## CaCu2SnP2 in P-3m1
r2SCAN results
volume of the conventional unit cell (6 atoms): 111.8 Å³
volume per atom: 18.63 Å³

## wurtzite CdTe
LDA results
unit cell volume (4 atoms): 130.2 Å³

## hcp Cu in P63/mmc
LDA results
unit cell volume (2 atoms): 21.87 Å³
volume per atom: 10.94 Å³

## tetragonal SiTa in I4̄m2
PBE results
cell volume: 67.71 Å³
number of atoms in the cell: 4

## CaLaNiCu in Amm2
PBEsol results
volume of the unit cell (Z = 2): 177.9 Å³

## triclinic FeMn₃F₁₀ in P1̄
PBE results
unit cell volume (14 atoms): 191.5 Å³

## rhombohedral GaScY₆N₈ in R3̄m
PET-OMAD-S (machine-learned potential) results
cell volume V (hexagonal axes): 636.4 Å³
number of formula units Z: 3

## orthorhombic Nb₈LaO₁₄ in Pbam
r2SCAN results
cell volume (46 atoms): 564.0 Å³
volume per atom: 12.26 Å³